Calculated properties

compound & space group & functional & result \\
\hline
tetragonal Re$_{2}$Cs$_{3}$OF$_{10}$ & I4/mmm, #139 & r2SCAN & electron density of states mass 18 m_e; effective density of conduction states at 300 K 1.9e+21 per cm³; distance to the next conduction band of its spin 0.92 eV; hole density of states mass 19 m_e; effective density of valence states at 300 K 2.1e+21 per cm³; distance to the next valence band of its spin 0.13 eV \\
monoclinic NaSmSe$_{2}$O$_{7}$ & P2$_{1}$/c, #14 & r2SCAN & electron density of states mass 2.4 m_e; effective density of conduction states at 300 K 9.3e+19 per cm³; distance to the next conduction band 0.26 eV; hole mass 5.7 m_e; hole density of states mass 4.8 m_e; effective density of valence states at 300 K 2.6e+20 per cm³ \\
monoclinic InCuAgCl$_{6}$ & C2, #5 & r2SCAN & electron density of states mass 3.2 m_e; effective density of conduction states at 300 K 1.4e+20 per cm³; distance to the next conduction band of its spin 2.23 eV; distance to the conduction bottom of the other spin 1.99 eV; hole mass 1.3 m_e; hole density of states mass 0.91 m_e \\
monoclinic CeLi$_{2}$Cs$_{2}$O$_{4}$ & C2/m, #12 & r2SCAN & electron density of states mass 17 m_e; effective density of conduction states at 300 K 1.8e+21 per cm³; distance to the next conduction band 0.16 eV; hole mass 4.4 m_e; hole density of states mass 7.9 m_e; effective density of valence states at 300 K 5.5e+20 per cm³ \\
rhombohedral SnSrF$_{6}$ & R-3, #148 & r2SCAN & electron density of states mass 0.72 m_e; effective density of conduction states at 300 K 1.5e+19 per cm³; distance to the next conduction band 3.70 eV; hole mass 17 m_e; hole density of states mass 30 m_e; effective density of valence states at 300 K 4.1e+21 per cm³ \\
monoclinic FeCaP$_{4}$O$_{12}$ & C2/c, #15 & r2SCAN+U & electron density of states mass 25 m_e; effective density of conduction states at 300 K 3.2e+21 per cm³; distance to the next conduction band of its spin 0.03 eV; hole density of states mass 28 m_e; effective density of valence states at 300 K 3.7e+21 per cm³; distance to the next valence band of its spin 1.49 eV \\
monoclinic AlCsP$_{2}$Se$_{3}$S$_{4}$ & C2, #5 & r2SCAN+rVV10 & electron density of states mass 1.6 m_e; effective density of conduction states at 300 K 5.1e+19 per cm³; distance to the next conduction band 0.38 eV; hole mass 1.1 m_e; hole density of states mass 2.1 m_e; effective density of valence states at 300 K 7.5e+19 per cm³ \\
hexagonal KUO$_{5}$C & P6$_{3}$/mmc, #194 & r2SCAN+U & electron density of states mass 43 m_e; effective density of conduction states at 300 K 7e+21 per cm³; distance to the next conduction band of its spin 0.00 eV; hole density of states mass 34 m_e; effective density of valence states at 300 K 4.9e+21 per cm³; distance to the next valence band of its spin 0.00 eV \\
trigonal Nb$_{3}$SBr$_{6}$Cl & P3m1, #156 & r2SCAN+rVV10 & electron density of states mass 7.0 m_e; effective density of conduction states at 300 K 4.6e+20 per cm³; distance to the next conduction band 0.67 eV; hole mass 7.3 m_e; hole density of states mass 11 m_e; effective density of valence states at 300 K 8.7e+20 per cm³ \\
orthorhombic AlLaBa$_{2}$Te$_{5}$ & Cmc2$_{1}$, #36 & r2SCAN+rVV10 & electron density of states mass 0.70 m_e; effective density of conduction states at 300 K 1.5e+19 per cm³; distance to the next conduction band 0.07 eV; hole mass 0.65 m_e; hole density of states mass 0.95 m_e; effective density of valence states at 300 K 2.3e+19 per cm³ \\
monoclinic WCrLaCaO$_{6}$ & Pc, #7 & r2SCAN+U & electron density of states mass 3.9 m_e; effective density of conduction states at 300 K 1.9e+20 per cm³; distance to the next conduction band of its spin 0.00 eV; distance to the conduction bottom of the other spin 0.02 eV; hole mass 3.0 m_e; hole density of states mass 4.0 m_e \\
monoclinic TaNpO$_{4}$ & P2/c, #13 & r2SCAN & electron density of states mass 4.2 m_e; effective density of conduction states at 300 K 2.2e+20 per cm³; distance to the next conduction band of its spin 0.11 eV; hole mass 13 m_e; hole density of states mass 13 m_e; effective density of valence states at 300 K 1.1e+21 per cm³ \\
cubic InAgFr$_{2}$Br$_{6}$ & Fm-3m, #225 & r2SCAN+rVV10 & electron density of states mass 0.21 m_e; effective density of conduction states at 300 K 2.4e+18 per cm³; distance to the next conduction band 4.08 eV; hole mass 0.66 m_e; hole density of states mass 4.0 m_e; effective density of valence states at 300 K 2e+20 per cm³ \\
monoclinic MgCa$_{3}$Br$_{2}$Cl$_{6}$ & C2/m, #12 & r2SCAN+rVV10 & electron density of states mass 0.62 m_e; effective density of conduction states at 300 K 1.2e+19 per cm³; distance to the next conduction band 0.62 eV; hole mass 3.4 m_e; hole density of states mass 4.0 m_e; effective density of valence states at 300 K 2e+20 per cm³ \\
triclinic C$_{18}$H$_{22}$Br$_{4}$Hg$_{2}$S$_{2}$ & P-1, #2 & r2SCAN+rVV10 & electron density of states mass 7.1 m_e; effective density of conduction states at 300 K 4.8e+20 per cm³; distance to the next conduction band 0.09 eV; hole mass 4.9 m_e; hole density of states mass 6.9 m_e; effective density of valence states at 300 K 4.6e+20 per cm³ \\
AlCrV2O6 & R3 & r2SCAN+U & electron density of states mass 2.6 m_e; effective density of conduction states at 300 K 1e+20 per cm³; distance to the next conduction band of its spin 0.24 eV; distance to the conduction bottom of the other spin 1.20 eV; hole mass 6.3 m_e; hole density of states mass 6.6 m_e \\
Dy2OS2 & P21/c & r2SCAN & electron density of states mass 4.9 m_e; effective density of conduction states at 300 K 2.7e+20 per cm³; distance to the next conduction band 0.00 eV; hole mass 1.1 m_e; hole density of states mass 1.3 m_e; effective density of valence states at 300 K 3.8e+19 per cm³ \\
rhombohedral Dy$_{3}$TbLi$_{4}$Te$_{8}$ & R-3m, #166 & r2SCAN+rVV10 & electron density of states mass 1.0 m_e; effective density of conduction states at 300 K 2.6e+19 per cm³; distance to the next conduction band 0.00 eV; hole mass 0.57 m_e; hole density of states mass 1.6 m_e; effective density of valence states at 300 K 5.2e+19 per cm³ \\
tetragonal Cr$_{2}$AgYO$_{8}$ & I-4, #82 & r2SCAN & electron density of states mass 2.7 m_e; effective density of conduction states at 300 K 1.1e+20 per cm³; distance to the next conduction band 0.32 eV; hole mass 6.9 m_e; hole density of states mass 16 m_e; effective density of valence states at 300 K 1.5e+21 per cm³ \\
triclinic LiV$_{3}$O$_{12}$Te$_{2}$ & P-1, #2 & r2SCAN & electron density of states mass 6.2 m_e; effective density of conduction states at 300 K 3.9e+20 per cm³; distance to the next conduction band 0.03 eV; hole mass 2.3 m_e; hole density of states mass 3.0 m_e; effective density of valence states at 300 K 1.3e+20 per cm³ \\
monoclinic SmPm$_{2}$K$_{3}$Te$_{6}$ & C2/m, #12 & r2SCAN+rVV10 & electron density of states mass 1.3 m_e; effective density of conduction states at 300 K 3.7e+19 per cm³; distance to the next conduction band 0.26 eV; hole mass 0.53 m_e; hole density of states mass 1.0 m_e; effective density of valence states at 300 K 2.6e+19 per cm³ \\
orthorhombic ZnLa$_{2}$O$_{4}$ & Pnma, #62 & r2SCAN & electron density of states mass 0.62 m_e; effective density of conduction states at 300 K 1.2e+19 per cm³; distance to the next conduction band 0.66 eV; hole mass 2.8 m_e; hole density of states mass 4.8 m_e; effective density of valence states at 300 K 2.6e+20 per cm³ \\
monoclinic CoCuNa$_{2}$F$_{6}$ & P2$_{1}$/c, #14 & r2SCAN+U & electron density of states mass 5.9 m_e; effective density of conduction states at 300 K 3.6e+20 per cm³; distance to the next conduction band of its spin 0.00 eV; distance to the conduction bottom of the other spin 2.44 eV; hole mass 2.5 m_e; hole density of states mass 2.6 m_e \\
monoclinic BaCmF$_{5}$ & C2/c, #15 & r2SCAN & electron density of states mass 43 m_e; effective density of conduction states at 300 K 7e+21 per cm³; distance to the next conduction band of its spin 0.00 eV; hole density of states mass 30 m_e; effective density of valence states at 300 K 4.1e+21 per cm³; distance to the next valence band of its spin 0.00 eV \\
monoclinic FrSbS$_{2}$ & C2/c, #15 & r2SCAN+rVV10 & electron density of states mass 1.2 m_e; effective density of conduction states at 300 K 3.2e+19 per cm³; distance to the next conduction band 0.15 eV; hole mass 3.3 m_e; hole density of states mass 3.3 m_e; effective density of valence states at 300 K 1.5e+20 per cm³ \\
KCm2NbO6 & C2/m & r2SCAN & electron density of states mass 5.2 m_e; effective density of conduction states at 300 K 3e+20 per cm³; distance to the next conduction band of its spin 0.03 eV; hole mass 5.0 m_e; hole density of states mass 6.4 m_e; effective density of valence states at 300 K 4.1e+20 per cm³ \\
K2PtRh2O6 & C2/m & r2SCAN & electron density of states mass 4.3 m_e; effective density of conduction states at 300 K 2.2e+20 per cm³; distance to the next conduction band 0.00 eV; hole mass 7.0 m_e; hole density of states mass 18 m_e; effective density of valence states at 300 K 2e+21 per cm³ \\
Li2AcUF8 & I-4 & r2SCAN+U & electron density of states mass 0.38 m_e; effective density of conduction states at 300 K 6e+18 per cm³; distance to the next conduction band of its spin 0.37 eV; distance to the conduction bottom of the other spin 0.18 eV; hole density of states mass 34 m_e; effective density of valence states at 300 K 4.9e+21 per cm³ \\
monoclinic PaBa$_{2}$Tl$_{3}$S$_{6}$ & C2/m, #12 & r2SCAN+rVV10 & electron density of states mass 16 m_e; effective density of conduction states at 300 K 1.6e+21 per cm³; distance to the next conduction band 0.03 eV; hole mass 0.73 m_e; hole density of states mass 1.0 m_e; effective density of valence states at 300 K 2.5e+19 per cm³ \\
orthorhombic MnBa$_{2}$O$_{4}$ & Pnma, #62 & r2SCAN+U & electron density of states mass 5.9 m_e; effective density of conduction states at 300 K 3.6e+20 per cm³; distance to the next conduction band of its spin 0.00 eV; hole mass 21 m_e; hole density of states mass 15 m_e; effective density of valence states at 300 K 1.5e+21 per cm³ \\
rhombohedral BiLuO$_{3}$ & R3c, #161 & r2SCAN & electron density of states mass 1.6 m_e; effective density of conduction states at 300 K 5.3e+19 per cm³; distance to the next conduction band 0.73 eV; hole mass 3.4 m_e; hole density of states mass 14 m_e; effective density of valence states at 300 K 1.2e+21 per cm³ \\
monoclinic Mg$_{2}$Sr$_{2}$As$_{3}$ & C2/m, #12 & r2SCAN+rVV10 & electron density of states mass 1.1 m_e; effective density of conduction states at 300 K 3e+19 per cm³; distance to the next conduction band 0.59 eV; hole mass 0.58 m_e; hole density of states mass 1.0 m_e; effective density of valence states at 300 K 2.6e+19 per cm³ \\